Nb6Mo2CoNi3Cu4 [Fmm2, No. 42] | r2SCAN (remark: doubtful: the cell and its end members may not have kept one structure) | ΔE_mix vs. P4mm Nb3MoCo2Cu2 and P4mm Nb3MoNi2Cu2: -10.84 meV atom⁻¹